Simulation summary

WErB₄ (No. 55), (041) facet
functional: r2SCAN meta-GGA
surface energy γ: 2.52 J/m²